r²SCAN run on NaF3 [Pnnm, #58] finished: total spin moment = 0.00 μB/formula unit
r²SCAN run on Cs2Hg2I5Br [P1, #1] finished: total magnetic moment per formula unit = 0.00 μB
r2SCAN+D4 run on LiAuI4 [P2_1/c, #14] finished: net magnetic moment per formula unit = 0.00 μB
r²SCAN run on Zn2SnSi2As2Se [P-4m2, #115] finished: magnetic moment = 0.00 μB per formula unit
r2SCAN+U run on Mn3InF9 [Cm, #8] finished: magnetic moment per formula unit = 0.00 μB
r²SCAN run on CsPt8Si8 [P-1, #2] finished: net moment = 0.00 μB per formula unit
r²SCAN run on Th4ScCoPd14 [C2/m, #12] (remark: the magnetic order is undecided) finished: magnetic moment = 0.55 μB per formula unit
r²SCAN run on K2NiF4-type Sr2MnO4 finished: magnetic moment = 0.00 μB/formula unit
r2SCAN+U run on brownmillerite Sr2Fe2O5 [Ima2, #46] finished: magnetic moment = 0.00 μB per formula unit
r²SCAN run on Sr2(PO4)I [P2_1/c, #14] finished: net magnetic moment = 0.00 μB/formula unit
r2SCAN+D4 run on ZrI3 [Pnnm, #58] finished: total magnetic moment = 0.00 μB/formula unit
r²SCAN run on CsCl-type PdBe finished: magnetic moment per formula unit = 0.00 μB
r²SCAN run on Mn2Rh3Pt4 [C2/m] finished: total spin moment per formula unit = 0.00 μB
rev-vdW-DF2 run on Ti3Cu4 [I4/mmm, #139] finished: magnetic moment = 0.38 μB per formula unit
r2SCAN+U run on CrO2 [P41212] (remark: the magnetic order is undecided) finished: net moment = 2.00 μB/formula unit
r²SCAN run on CsKVF2Br4 [I-4m2] (remark: another spin order may be lower) finished: total spin moment = 1.00 μB/formula unit
r²SCAN run on LiFe6Ge6 [P6/mmm, #191] finished: magnetic moment per formula unit = 0.00 μB
r2SCAN+rVV10 run on Ba3NiC6 [P6_3/m, #176] finished: total magnetic moment = 0.00 μB per formula unit
r2SCAN+rVV10 run on Cu2CdSiS4 [Pmn21] finished: magnetic moment = 0.00 μB/formula unit
r2SCAN+rVV10 run on K2TeSe3 [Cc, #9] finished: total magnetic moment per formula unit = 0.00 μB
r2SCAN+rVV10 run on Li2BeSnTe4 [I-4, #82] finished: net magnetic moment = 0.00 μB/formula unit
HSEsol run on Ag7CuMg16Ga8Te32 [I-42m] finished: net magnetic moment = 0.00 μB per formula unit
r²SCAN run on Na2AlNiO4 [P2/m, #10] (remark: not the ground state) finished: total magnetic moment = 0.00 μB/formula unit
r2SCAN+rVV10 run on Zn2TiSnO6 [R3, #146] finished: total spin moment per formula unit = 0.00 μB